DFT results

Within HSE06, TaMo3 (space group No. 225) is found to have a lowest optical phonon at the zone centre (negative if imaginary) of 195.1 cm⁻¹. ScGeTe3 (space group No. 162) was studied in rVV10, where its lowest optical phonon at the zone centre (negative if imaginary) equals 52.40 cm⁻¹. Within PBEsol, Pb3Se4 (space group No. 55) (remark: doubtful: it relaxed to a cell whose proportions differ from the given one's by over 8%) is found to have a lowest optical phonon at the zone centre (negative if imaginary) of 21.74 cm⁻¹. Within r2SCAN, Zn2Pb3Te5 (space group No. 119) (lattice fixed to that of Zn2Hg3Te5) is found to have a lowest optical phonon at the zone centre (negative if imaginary) of -54.26 cm⁻¹. Within rVV10, AuNCO (space group No. 63) (lattice fixed to that of AgNCO) is found to have a lowest optical phonon at the zone centre (negative if imaginary) of 45.82 cm⁻¹. CsGaSe2 (space group No. 15) was studied in PBEsol, where its lowest optical phonon at the zone centre (negative if imaginary) equals 25.03 cm⁻¹, its mean electronic relative permittivity equals 4.583 and its long-wavelength refractive index (mean over directions) equals 2.141. Within PBEsol, MgLaMn2Al (space group No. 119) is found to have a lowest optical phonon at the zone centre (negative if imaginary) of 128.1 cm⁻¹. Within MACE-MPA-0 (machine-learned potential), Sr2HfSnO6 (space group No. 12) is found to have a lowest optical phonon at the zone centre (negative if imaginary) of 74.21 cm⁻¹. Li2Na2ZrS3Se (space group P1) was studied in r2SCAN, where its lowest optical phonon at the zone centre (negative if imaginary) equals 49.02 cm⁻¹, its mean electronic relative permittivity equals 3.585 and its long-wavelength refractive index (mean over directions) equals 1.893. RuSn4P4 (space group No. 1) was studied in r2SCAN, where its lowest optical phonon at the zone centre (negative if imaginary) equals 93.62 cm⁻¹. CrB-type YGe (-3.6% [100] uniaxial strain) was studied in optB88-vdW, where its lowest optical phonon at the zone centre (negative if imaginary) equals 89.79 cm⁻¹. Hg3In3As2PSe3 (space group Cm) (+1.5% biaxial strain in the (010) plane) was studied in r2SCAN, where its lowest optical phonon at the zone centre (negative if imaginary) equals 27.85 cm⁻¹.